First-principles data

Ir on ZnS(110)
functional: r²SCAN
interface energy: 1.80 J/m²

CsVN2 in No. 227, temperature: 600 K
functional: r²SCAN
cubic forces at classical thermal displacements percent of harmonic: 21
four phonon percent of heat carrying phonons scattering: 27
tunnelling percent of conductivity: 26